First-principles data

formula & space group & theory & result \\
\hline
RuPt & Pm$\bar{3}$m & r²SCAN & unit-cell volume (Z = 1) 29.48 Å³ \\
SbSeBr & R3m & PET-OMat-S+D3(BJ) (machine-learned potential) & unit cell volume (hexagonal axes) 268.1 Å³; number of formula units Z 3 \\
Si-XII & - & GGA-PBEsol & cell volume (hexagonal axes, 24 atoms) 426.1 Å³; volume per atom 17.75 Å³ \\
In$_2$SiS$_5$ & P1 & GGA-PBEsol & volume of the conventional unit cell 215.0 Å³; number of atoms in the cell 8 \\
In$_2$GaP$_2$As & Cm & r²SCAN & unit cell volume 295.7 Å³; number of atoms in the cell 12 \\
Ti$_4$NbVSi$_4$ & P4/m & PET-OMat-S (machine-learned potential) & volume of the conventional unit cell (Z = 1) 151.2 Å³; volume per atom 15.12 Å³ \\
Mn3Ta2O8 & I41/a & r2SCAN+rVV10 & volume of the conventional unit cell 1222 Å³; number of formula units Z 8 \\
InAl$_3$P$_4$ & Amm2 & GFN1-xTB (tight binding) & unit cell volume 363.5 Å³; number of formula units Z 2 \\